compound & space group & theory & remark & result \\
\hline
Nb$_3$CrAl$_2$C$_2$ & P3m1, no. 156 & r²SCAN & - & unit cell volume (8 atoms) 109.4 Å³ \\
In2Ga2AsP3 & R3m & r²SCAN & - & unit cell volume (hexagonal axes, 24 atoms) 571.8 Å³ \\
Ta$_4$NbVN$_6$ & P3, no. 143 & SCAN & - & conventional cell volume 131.6 Å³; number of formula units Z 1 \\
CdHgZn$_2$S$_4$ & I$\bar{4}$2m, no. 121 & Stillinger-Weber (force field) & - & cell volume (16 atoms) 355.8 Å³ \\
CrFe$_2$ & Fmmm, no. 69 & MEAM (force field) & - & cell volume 141.6 Å³; number of formula units Z 4 \\
titanium dioxide (TiO$_2$) & P2$_1$/c, no. 14 & HSE & - & unit cell volume 183.1 Å³; number of formula units Z 6; volume per atom 10.17 Å³ \\
Nb$_4$Ir$_4$Ga$_2$BiSb & I$\bar{4}$, no. 82 & mBEEF & - & volume of the conventional unit cell 449.8 Å³; number of formula units Z 2 \\
Sc$_2$FeAl$_4$Ge$_2$ & I4/mmm, no. 139 & HISS & - & unit cell volume (18 atoms) 300.2 Å³ \\
Ag$_2$CdGeTe$_4$ & Pc, no. 7 & HSE & - & cell volume (Z = 2) 519.7 Å³; volume per atom 32.48 Å³ \\
YSc6AlN8 & Cmmm & HSE & - & unit cell volume (32 atoms) 363.0 Å³; volume per atom 11.34 Å³ \\
Zn$_2$MoO$_4$(SeO$_3$) & P2$_1$, no. 4 & HSE06+D3 & D3 may have made this false & unit cell volume 299.9 Å³; number of formula units Z 2 \\
RuRh2Al3 & P4/mmm & MS-PBEl & - & conventional cell volume 79.65 Å³; number of atoms in the cell 6; volume per atom 13.27 Å³ \\
Zn2HgSeTe2 & I-4m2 & PET-OMAD-S (machine-learned potential) & - & unit cell volume 336.7 Å³; number of atoms in the cell 12 \\
Sr3Cr2O8 & R-3m & PBE0 & - & volume of the conventional unit cell (hexagonal axes) 541.3 Å³; number of formula units Z 3 \\
ordered PtSe$_{0.25}$S$_{0.75}$ & P$\bar{4}$m2, no. 115 & r²SCAN & - & unit-cell volume (8 atoms) 155.0 Å³ \\
PtPd$_2$Ni$_3$Si$_3$ & Pm, no. 6 & GGA-PBE & - & unit cell volume (9 atoms) 118.6 Å³; volume per atom 13.18 Å³ \\
gamma-zinc phosphate & - & r²SCAN & - & unit cell volume 319.0 Å³; number of formula units Z 2; volume per atom 12.27 Å³ \\
phosphorus oxynitride (PON) & Cc, no. 9 & r²SCAN & - & unit-cell volume (Z = 12) 415.8 Å³ \\
IrCuAl$_2$ & P3m1, no. 156 & GGA-PBE & - & unit cell volume (4 atoms) 58.22 Å³ \\
AcTe & Fm$\bar{3}$m, no. 225 & LDA & - & unit cell volume (Z = 4) 281.8 Å³ \\
InAl$_3$N$_4$ & Cm, no. 8 & r²SCAN & - & unit cell volume 185.8 Å³; number of formula units Z 2 \\
TaNbNF$_7$ & Ima2, no. 46 & r²SCAN+D4 & - & unit cell volume 588.4 Å³; number of atoms in the cell 40; volume per atom 14.71 Å³ \\
Ba$_2$AsI & R$\bar{3}$m, no. 166 & HSE & - & cell volume (hexagonal axes) 507.5 Å³; number of formula units Z 3 \\
CuZnO$_2$ & P4/nmm, no. 129 & MACE-MPA-0 (machine-learned potential) & - & unit-cell volume (Z = 2) 103.7 Å³ \\